We ran DFT-PBEsol on rock-salt SrSe in Fm-3m and found that its unit-cell volume is 239.0 Å³ and its number of formula units Z is 4.
When KH3F4 in #167 is calculated with r²SCAN+rVV10, the unit-cell volume (hexagonal axes) is 531.4 Å³ and the number of atoms in the cell is 48.